DFT results

Hg2Cd2SeTe3 (R3m) by GGA-PBEsol -> unit-cell volume (hexagonal axes) 786.7 Å³, number of formula units Z 3, volume per atom 32.78 Å³